{"compound": "Li₆Ca₂CdO₆", "space_group": "R3̄", "method": "DFT-r2SCAN", "electron density-of-states effective mass [m_0]": 0.58, "effective electron mass m_n* in the direction of lowest mass [m_0]": 0.57, "heaviest principal electron mass [m_0]": 0.65, "energy of the next band above the CBM at the same k-point, relative to the CBM [eV]": 2.78, "valence-band DOS effective mass [m_0]": 15.10, "hole effective mass in the lightest direction [m_0]": 3.76}
{"compound": "SrRu₂P₂", "space_group": "I4/mmm", "method": "DFT-PBEsol", "magnetization M [Bohr magnetons per atom]": 0.0}
{"compound": "Na2LiScO2(N3)2", "space_group": "C2/m", "method": "r2SCANh", "formation energy [eV/atom]": -1.1}
{"compound": "TaSi₂C₃", "space_group": "P3m1", "method": "PET-OMat-S (machine-learned potential)", "lowest ω_opt(Γ) (< 0 if imaginary) [cm^-1]": 109.1}